We ran the RPA on formation and cohesion (on r²SCAN's orbitals) on trigonal Sc2RbPS2 (space group P-3m1) and found that its formation energy in the random phase approximation is -1.87 eV per atom.
When MgAs2O6 (space group P-31m) is calculated with the RPA on formation and cohesion (on r²SCAN's orbitals), the formation energy in the random phase approximation is -1.90 eV per atom and the RPA atomization energy per atom is 4.32 eV per atom.